[r2SCAN] 10H-silicon carbide (10-10) surface (P3m1), terminated by SiC (out of Si3C3), with Si3C3 beneath: work function = 4.78 eV; vs experiment: SiC (alpha, P63mc): work function 4.6 eV (300 K)